Simulation summary

K<sub>7</sub>Co<sub>7</sub>O<sub>16</sub> (P-4, No. 81); r²SCAN+U; unit cell volume (30 atoms): 501.6 Å³
ordered Zn<sub>0.25</sub>Hg<sub>0.75</sub>S (I-42m, No. 121); PBEsol; unit cell volume (16 atoms): 378.0 Å³